At the PET-OMAD-S (machine-learned potential) level, NaCl-type indium(II) selenide (+3% uniaxial strain along [001], other dimensions held) shows a lowest zone-centre optic mode frequency (negative when imaginary) of 60.22 cm-1.

According to r2SCAN+rVV10 with HSE06 band edges, the Sr_Ag defect in TlAgTe [#62] (in the growth that favours it most) has a formation energy at the VBM for charge state +1 of 0.95 eV and a formation energy at the VBM for charge state 0 of 2.03 eV.

According to r2SCAN with spin–orbit coupling, YCuMgTe3 [#11] (remark: The undoped crystal's own electrons and holes change the coefficient by 10 μV/K or more up to 10¹⁸ per cm³ at 600 K and up to 10¹⁹ at 900 K, and the second set's often at heavier doping and lower temperature too. Those values hang on the gap, and on giving electrons and holes the same relaxation time. r2SCAN usually makes a gap too narrow. HSE06 gives these bands a gap of 0.88 eV) has a S (undoped, highest-σ direction, 300 K) of 280 μV/K, a S (undoped, highest-σ direction, 600 K) of 184 μV/K, a S (undoped, highest-σ direction, 900 K) of 128 μV/K, an undoped Seebeck coefficient along the second-best conducting direction at 300 K of -744 μV/K, an undoped Seebeck coefficient along the second-best conducting direction at 600 K of -458 μV/K and an undoped Seebeck coefficient along the second-best conducting direction at 900 K of -355 μV/K.

At the DFT (r2SCAN) level, PdPt6Zn5 [#71] (remark: metallic, and in good metals electrons carry most of the heat) shows a K/μ of 3.09, a speed of longitudinal sound waves of 4.31 km/s, a transverse acoustic velocity of 2.05 km/s, an average sound speed v_avg of 2.30 km/s, a Θ_D of 282 K and a κ_min of 0.79 W m⁻¹ K⁻¹.